Calculated properties

Q: What does r²SCAN with HSE06 band edges give for a carbon atom occupying an arsenic lattice site in monoclinic SrGa2As2 (P2/m) (2n site at (0.24, 0.5, 0.02), growth conditions most favorable to the defect)?
A: The energy of defect formation with the Fermi level at the gap centre is 1.77 eV.

Task: estimate the r²SCAN+rVV10 with HSE06 band edges result for a chromium atom occupying a cadmium lattice site in wurtzite cadmium(II) selenide (P6_3mc) (optimal growth conditions for forming the defect).
Answer: energy of defect formation with the Fermi level at the gap centre 0.90 eV

Task: estimate the r²SCAN+rVV10 with HSE06 band edges result for As on Se's site in rock-salt CaSe (Fm-3m) (in the growth that favours it most).
Answer: energy of defect formation with the Fermi level at the gap centre 0.60 eV

Q: What does r²SCAN with HSE06 band edges give for a fluorine atom occupying an oxygen lattice site in orthorhombic Cd3ZnO4 (Pmn2_1) (lattice site 2a (0 0.83 0.14), growth environment most favourable for its incorporation) (remark: Its formation energy is below zero at every Fermi level, so either the crystal takes up this defect in bulk, or a competing phase that would limit it isn't listed)?
A: The energy of defect formation with the Fermi level at the gap centre is -1.11 eV.

Q: What does r²SCAN with HSE06 band edges give for a missing vanadium atom in orthorhombic AgMgVO4 (Pnma) (Δμ from equilibrium with the host's decomposition products) (remark: further charges may be stable)?
A: The energy of defect formation with the Fermi level at the gap centre is 3.68 eV.

Task: estimate the r²SCAN with HSE06 band edges result for a fluorine atom occupying an oxygen lattice site in monoclinic silicon dioxide (Cc) (lattice site 4a (0.44 0.44 0.02), growth environment most favourable for its incorporation).
Answer: energy of defect formation with the Fermi level at the gap centre 1.06 eV

Task: estimate the r²SCAN with HSE06 band edges result for an indium-on-nitrogen antisite in orthorhombic Mg2InPN4 (Pmn2_1) (4b (0.21, 0.82, 0.1), μi set by the competing phases the host would decompose into) (remark: further charges may be stable).
Answer: energy of defect formation with the Fermi level at the gap centre 5.94 eV

Q: What does r²SCAN with HSE06 band edges give for hydrogen in an interstitial position in monoclinic BaSrMgSi2O7 (P2_1) (optimal growth conditions for forming the defect)?
A: The energy of defect formation with the Fermi level at the gap centre is 1.21 eV.